r²SCAN with spin–orbit coupling gives CrCo2Pt9 (space group P4/mmm) an orbital moments (spins along c, Cr) of 0.095 μB and an orbital moments (spins along a, Cr) of 0.116 μB.
r²SCAN+rVV10 gives C₁₃H₁₂Br₂N₄OPb (space group P1̄) a mean Bader charge (Pb) of 1.30 e, a mean Bader charge (C) of 0.33 e, a mean Bader charge (O) of -1.24 e, a mean Bader charge (N) of -1.09 e, a mean Bader charge (H) of 0.12 e and a mean Bader charge (Br) of -0.67 e.
r²SCAN with HSE06 band edges gives an interstitial H atom in ordered MgGe₀.₅Si₀.₅N₂ (space group Pmn2₁) a transition level above valence band (+1/-1) of 2.78 eV and a transition level below conduction band (+1/-1) of 1.19 eV.
r²SCAN gives Ir₂YLaP₂O₂ (space group P4mm) a bulk modulus of 128 GPa.